DFT results

DFT-r2SCAN gives YIn(BO3)2 in R-3 a net moment per formula unit of 0.00 μB. AM05 gives LaIr3 in R-3m a net moment per formula unit of 0.00 μB. SCAN gives F₇GaPb in Imma, no. 74 a net moment per formula unit of 0.00 μB. TASK predicts that AgH₆MnNa in F4̄3m, no. 216 (remark: another spin order may be lower) has a net moment per formula unit of 3.00 μB. vdW-DF-cx predicts that Pb(OH)Cl in C2/m has a net moment per formula unit of 0.00 μB. DFT-r2SCAN predicts that CoNZr₂ in Cmcm, no. 63 has a net moment per formula unit of 0.00 μB. vdW-DF2 predicts that Co₂NiRb₂S₄ in Fmmm, no. 69 (remark: other calculations of this phase find no net moment) has a net moment per formula unit of 2.00 μB. DFT-r2SCAN gives Re₂ScSi₂ in Pmmn, no. 59 a net moment per formula unit of 0.00 μB. r2SCAN+rVV10 predicts that CsHgNpTe₃ in Cmcm, no. 63 has a net moment per formula unit of 4.00 μB. DFT-r2SCAN gives B₄Co₁₉Si₈ in C2, no. 5 a net moment per formula unit of 16.04 μB. DFT-r2SCAN predicts that As₂N₂U₃ in R3̄m, no. 166 has a net moment per formula unit of 6.00 μB. r2SCAN+rVV10 predicts that AlZn₇ in P6̄m2, no. 187 has a net moment per formula unit of 0.00 μB. DFT-r2SCAN predicts that Na2Mn3TaO8 in R-3m (remark: not the ground state) has a net moment per formula unit of 12.00 μB. DFT-r2SCAN predicts that AuCa₂Ge in Fm3̄m, no. 225 has a net moment per formula unit of 0.00 μB. DFT-PBEsol predicts that C₄Hf₂TaV₃ in P3̄m1, no. 164 (remark: another spin order may be lower) has a net moment per formula unit of 1.86 μB. r2SCAN+U gives O₅Si₂Ti in P1̄, no. 2 (remark: the magnetic order is undecided) a net moment per formula unit of 1.00 μB.